Crystal & Symmetry & System & Functional & Moment within spheres of topmost atoms (U) [μB] \\
\hline
GaPd2U & Pnma, no. 62 & (1 1 0)-oriented surface, PdGa termination above U & r2SCAN meta-GGA & 2.65 \\